compound & space group & case & method & result \\
\hline
ordered Ba$_{0.5}$Sr$_{0.5}$Al$_2$ & Imm2 & - & DFT-r2SCAN & interband part of Im ε(ω) at a photon energy of 3 eV 18; interband part of Im ε(ω) at a photon energy of 5 eV 3.5 \\
(C$_6$H$_4$O$_2$)(C$_6$I$_2$F$_4$) & P$\bar{1}$ & - & r2SCAN+rVV10 shifted to the HSE06 gap & calculated onset–gap separation (E$_{onset}$ − E$_{gap}$) 0.16 eV; lowest photon energy with direct absorption coefficient α$_{dir}$ ≥ 10 μm⁻¹ 3.95 eV; ideal solar cell efficiency for a 0.5 μm thick absorber with direct absorption only 16.4 % \\
MgHfI3Cl3 & R3 & S on Cl's site & r2SCAN+rVV10, against HSE06's band edges & E$_A$ − E$_V$ of the dopant 1.08 eV; deepest defect energy level (above the VBM or below the CBM, whichever is closer) 1.08 eV \\
Li4Sc3InS8 & R-3m & - & r2SCAN shifted to the HSE06 gap & long-wavelength refractive index 2.48; ion-clamped dielectric constant 6.15; refractive index at a wavelength of 589 nm 2.67; static electronic birefringence 0.144; birefringence at 589 nm 0.217; lowest photon energy with direct absorption coefficient α$_{dir}$ ≥ 1 μm⁻¹ 2.42 eV \\